Simulation summary

| Compound | Symmetry | Method | Real part of the dielectric function at 633 nm | Imaginary part of the dielectric function at 633 nm |
|---|---|---|---|---|
| tetragonal Sr₂RhPtN (strontium rhodium platinum nitride) | P4/mmm, #123 | r2SCAN | 1.4 | 12 |